| crystal | symmetry | case | functional | walk-off of the best phase-matched direction at 800 nm [degrees] | birefringence at 800 nm | shortest phase-matched harmonic [nm] |
|---|---|---|---|---|---|---|
| NIO5 | Cm | wavelength: 800 | crystal optics for second-harmonic generation (r2SCAN+rVV10's bands, shifted to HSE06's gap) | 2.7 | 0.122 | 359 |